Calculated properties

Sc2Ba2AsP [Imma] | HISS | atomic volume 32.8 Å3/atom